crystal	symmetry	functional	remark	result	experimental value
monoclinic BaO₃Sr₂	No. 12	GGA-PBEsol	doubtful	electron effective mass m* 0.51 m0	-
orthorhombic Al₂Ca₂O₅	No. 69	r²SCAN	-	energy above the convex hull 28 meV atom⁻¹; cohesive energy 6.12 eV/atom; crystal density 3.47 g cm⁻³	Al2Ca2O5 (orthorhombic, Ima2): density = 3480 kg/m³ (prepared at 2500 MPa, X-ray density)